Calculated properties

| compound | space group | functional | optical dielectric constant (real part, 633 nm) | imaginary part of the dielectric function at 633 nm |
|---|---|---|---|---|
| gold iridium telluride AuIr2Te4 | Fd-3m, #227 | r²SCAN+rVV10 | 9.7 | 17 |
| SrPtAl4 intermetallic | Cmcm, #63 | DFT (r2SCAN) | -6.9 | 19 |
| V3FeRu2 intermetallic | P4/mmm, #123 | DFT (r2SCAN) | 10 | 31 |
| Ti5TaC6 | C2/m | DFT (r2SCAN) | 10 | 17 |
| TiGeSi | Fdd2 | DFT (r2SCAN) | 7.0 | 21 |
| Hf4CuSnC2 | P-6m2 | DFT (r2SCAN) | 1.6 | 14 |
| scandium ruthenium telluride Sc4RuTe | P21/m, #11 | DFT (r2SCAN) | 4.1 | 15 |
| ScNb3C4 | Cmmm | DFT (r2SCAN) | 6.1 | 8.7 |
| ScMg2TiCu4 intermetallic | P4/mmm, #123 | DFT (r2SCAN) | -2.5 | 12 |
| NiPtCuSn | F-43m | DFT (r2SCAN) | -1.7 | 12 |
| strontium iridium arsenide Sr3Ir2As4 | C2/m, #12 | DFT (r2SCAN) | -0.36 | 12 |
| ScMoCr4 intermetallic | F-43m, #216 | DFT (r2SCAN) | -1.2 | 52 |
| Y2AuSn3 | Fmmm | DFT (r2SCAN) | -4.7 | 27 |
| Sr2Au5Sn2 intermetallic | C2/m, #12 | DFT (r2SCAN) | -7.1 | 17 |
| tetragonal BaNi2As2 | - | DFT (r2SCAN) | 0.59 | 8.5 |
| nickel copper germanide Ni3Cu2Ge | Cmmm, #65 | DFT (r2SCAN) | -8.5 | 21 |
| lanthanum palladium platinum germanide LaPd2PtGe | I4mm, #107 | DFT (r2SCAN) | -0.80 | 18 |
| Y2ScPt2 intermetallic | P4/mbm, #127 | DFT (r2SCAN) | -5.0 | 17 |
| SrCu4AsP2 | P4/mmm, #123 | DFT (r2SCAN) | 6.6 | 8.8 |
| CaAu2 intermetallic | P6/mmm, #191 | DFT (r2SCAN) | -6.7 | 11 |
| Ca4Ag2Ga intermetallic | R-3m, #166 | DFT (r2SCAN) | -11 | 7.1 |
| ordered YCu2Sn0.5Ge1.5 | P-4m2, #115 | DFT (r2SCAN) | 2.5 | 22 |
| Hf4AlC2Bi | P-6m2, #187 | DFT (r2SCAN) | 0.45 | 15 |
| ordered Pd3In0.5Ga0.5 | P4/mmm, #123 | DFT (r2SCAN) | -9.0 | 35 |